{"formula": "Sr2Sn(Se4)(OH)6·6H2O", "sg": "P-1", "xc": "r²SCAN+rVV10 shifted to the HSE06 gap", "computed offset of the absorption onset above the band gap [eV]": 1.04, "photon energy at which the direct absorption coefficient reaches 10 μm⁻¹ [eV]": 3.36, "direct optical absorption coefficient α at λ = 589 nm [per μm]": 0.64, "ideal solar cell efficiency η (thickness L = 0.5 μm, direct absorption) [%]": 14.5}
{"formula": "Sr₄SiP₄", "sg": "P4₂/nmc, tetragonal", "xc": "r²SCAN+rVV10 shifted to the HSE06 gap", "computed offset of the absorption onset above the band gap [eV]": 0.49, "photon energy at which the direct absorption coefficient reaches 10 μm⁻¹ [eV]": 2.17, "direct optical absorption coefficient α at λ = 589 nm [per μm]": 7.1, "ideal solar cell efficiency η (thickness L = 0.5 μm, direct absorption) [%]": 20.1}
{"formula": "francium nickel sulfide Fr₂Ni₃S₄", "sg": "Fmmm, orthorhombic", "xc": "r²SCAN+rVV10 shifted to the HSE06 gap", "computed offset of the absorption onset above the band gap [eV]": 0.40, "photon energy at which the direct absorption coefficient reaches 10 μm⁻¹ [eV]": 3.00, "direct optical absorption coefficient α at λ = 589 nm [per μm]": 0.00, "ideal solar cell efficiency η (thickness L = 0.5 μm, direct absorption) [%]": 5.8}
{"formula": "lithium silver plutonium oxide Li₂Ag₃PuO₆", "sg": "C2/m, monoclinic", "xc": "r²SCAN shifted to the HSE06 gap", "computed offset of the absorption onset above the band gap [eV]": 0.30, "photon energy at which the direct absorption coefficient reaches 10 μm⁻¹ [eV]": 2.20, "direct optical absorption coefficient α at λ = 589 nm [per μm]": 2.9, "ideal solar cell efficiency η (thickness L = 0.5 μm, direct absorption) [%]": 19.7}
{"formula": "rubidium promethium thorium selenide Rb₃Pm₃ThSe₈", "sg": "R-3m, rhombohedral", "xc": "r²SCAN+rVV10 shifted to the HSE06 gap", "remark": "4f levels left out", "computed offset of the absorption onset above the band gap [eV]": 0.39, "photon energy at which the direct absorption coefficient reaches 10 μm⁻¹ [eV]": 3.37, "direct optical absorption coefficient α at λ = 589 nm [per μm]": 0.00, "ideal solar cell efficiency η (thickness L = 0.5 μm, direct absorption) [%]": 3.2}
{"formula": "Cu₂LuGdO₂S₂", "sg": "P4mm, tetragonal", "xc": "r²SCAN shifted to the HSE06 gap", "computed offset of the absorption onset above the band gap [eV]": 0.05, "photon energy at which the direct absorption coefficient reaches 10 μm⁻¹ [eV]": 3.41, "direct optical absorption coefficient α at λ = 589 nm [per μm]": 0.00, "ideal solar cell efficiency η (thickness L = 0.5 μm, direct absorption) [%]": 9.7}
{"formula": "rubidium thallium bromide RbTl₃Br₈", "sg": "C2/m, monoclinic", "xc": "r²SCAN+rVV10 shifted to the HSE06 gap", "computed offset of the absorption onset above the band gap [eV]": 0.01, "photon energy at which the direct absorption coefficient reaches 10 μm⁻¹ [eV]": 3.14, "direct optical absorption coefficient α at λ = 589 nm [per μm]": 0.00, "ideal solar cell efficiency η (thickness L = 0.5 μm, direct absorption) [%]": 8.0}
{"formula": "Co₂Ti₃WP₆O₂₄", "sg": "R3, rhombohedral", "xc": "r²SCAN+U shifted to the HSE06 gap", "computed offset of the absorption onset above the band gap [eV]": 0.00, "photon energy at which the direct absorption coefficient reaches 10 μm⁻¹ [eV]": 1.61, "ideal solar cell efficiency η (thickness L = 0.5 μm, direct absorption) [%]": 26.2}
{"formula": "yttrium magnesium rhodium oxide Y₂MgRhO₆", "sg": "R3, rhombohedral", "xc": "r²SCAN shifted to the HSE06 gap", "computed offset of the absorption onset above the band gap [eV]": 0.04, "photon energy at which the direct absorption coefficient reaches 10 μm⁻¹ [eV]": 1.84, "direct optical absorption coefficient α at λ = 589 nm [per μm]": 19, "ideal solar cell efficiency η (thickness L = 0.5 μm, direct absorption) [%]": 25.7}
{"formula": "Tl3TmBi2Se6", "sg": "C2/m", "xc": "r²SCAN+rVV10 shifted to the HSE06 gap", "remark": "4f levels left out", "computed offset of the absorption onset above the band gap [eV]": 0.68, "photon energy at which the direct absorption coefficient reaches 10 μm⁻¹ [eV]": 2.23, "direct optical absorption coefficient α at λ = 589 nm [per μm]": 7.3, "ideal solar cell efficiency η (thickness L = 0.5 μm, direct absorption) [%]": 14.6}
{"formula": "barium copper scandium telluride BaCuScTe₃", "sg": "Cmcm, orthorhombic", "xc": "r²SCAN+rVV10 shifted to the HSE06 gap", "computed offset of the absorption onset above the band gap [eV]": 0.42, "photon energy at which the direct absorption coefficient reaches 10 μm⁻¹ [eV]": 2.20, "direct optical absorption coefficient α at λ = 589 nm [per μm]": 7.2, "ideal solar cell efficiency η (thickness L = 0.5 μm, direct absorption) [%]": 16.6}
{"formula": "rubidium silver chloride RbAg₅Cl₈", "sg": "P-1, triclinic", "xc": "r²SCAN+rVV10 shifted to the HSE06 gap", "computed offset of the absorption onset above the band gap [eV]": 0.06, "photon energy at which the direct absorption coefficient reaches 10 μm⁻¹ [eV]": 0.57, "ideal solar cell efficiency η (thickness L = 0.5 μm, direct absorption) [%]": 14.7}